## SrGaP [P3m1]
AM05 results
mean atomic volume: 23.9 Å³/atom